Computed values

Q: What does PET-MAD-S 1.6 (machine-learned potential) give for In5PAs4 in Imm2?
A: The cell volume V is 557.1 Å³, the number of formula units Z is 2 and the volume per atom is 27.85 Å³.

Q: What does DFT-r2SCAN give for ZnAg3Mg in C2/c?
A: The cell volume V is 335.0 Å³, the number of atoms in the cell is 20 and the volume per atom is 16.75 Å³.

Task: estimate the MACE-MPA-0 (machine-learned potential) result for Zn3Cu2IrZr3 in P-62m.
Answer: cell volume V (Z = 1) 149.3 Å³ and volume per atom 16.59 Å³

Task: estimate the r2SCAN+D3(BJ)-ATM result for Sn2GeS3Se3 in P31m.
Answer: cell volume V (9 atoms) 214.7 Å³

Q: What does DFT (LDA) give for SnPb2Se3 in P21/m?
A: The cell volume V is 324.1 Å³, the number of atoms in the cell is 12 and the volume per atom is 27.01 Å³.

Task: estimate the DFT-PBE result for CsPtTl in P63/mmc.
Answer: cell volume V 222.7 Å³ and number of atoms in the cell 6

Task: estimate the SCAN result for Hf4Mg2CN in P-3m1.
Answer: cell volume V 139.1 Å³ and number of formula units Z 1

Q: What does DFT-r2SCAN give for GaInN2 in R-3m?
A: The cell volume V (hexagonal axes) is 132.4 Å³ and the number of formula units Z is 3.

Q: What does PET-OMAD-S (machine-learned potential) give for AuMgRbS2 in Cmme?
A: The cell volume V is 498.7 Å³ and the number of formula units Z is 4.

Task: estimate the DFT-r2SCAN result for BiNiLa in F-43m.
Answer: cell volume V 301.5 Å³ and number of formula units Z 4

Q: What does rVV10+U give for Ag2UO4 in I4/mmm?
A: The cell volume V (14 atoms) is 224.6 Å³.

Q: What does vdW-DF-C09 give for AlGaN2 in Pmmn?
A: The cell volume V is 72.47 Å³ and the number of formula units Z is 2.

Task: estimate the DFT-r2SCAN result for Cs2SCl6 in Fm-3m.
Answer: cell volume V (Z = 4) 1089 Å³

Task: estimate the DFT-PBEsol result for ordered Sc0.4In0.4Al0.2N in C2/m.
Answer: cell volume V 224.6 Å³ and number of atoms in the cell 20

Task: estimate the PET-OMAD-S (machine-learned potential) result for wurtzite mercury telluride.
Answer: cell volume V (4 atoms) 138.5 Å³ and volume per atom 34.63 Å³

Q: What does SCAN give for Pb4Ga4GeS12 in P-421c?
A: The cell volume V (Z = 2) is 1008 Å³.